{"compound": "Mn4As3O", "space_group": "Pm", "method": "DFT (r2SCAN)", "magnetic moment [μ_B/atom]": 0.00}
{"compound": "DyLiS2", "space_group": "R-3m", "method": "DFT-PBEsol", "remark": "4f moments left out", "magnetic moment [μ_B/atom]": 0.00}
{"compound": "GaIn2N3", "space_group": "P-3m1", "system": "+1% biaxial strain in the (0001) plane", "method": "GFN1-xTB (tight binding)", "ΔE vs. the undeformed cell [meV/atom]": 1.674, "mean in-plane stress (negative in compression) [GPa]": 2.007}
{"compound": "TiLaO3", "space_group": "R-3c", "method": "DFT (r2SCAN)", "energy gain of the FM state over the most stable alternative spin configuration [meV per magnetic atom]": 7}